Calculated properties

PET-OMat-S (machine-learned potential) gives Ag2InSnSb2 in R3m a unit-cell volume (hexagonal axes) of 476.0 Å³ and a number of atoms in the cell of 18.

PBE gives CoFeNi$_2$ in P4mm a unit-cell volume (4 atoms) of 44.43 Å³ and a volume per atom of 11.11 Å³.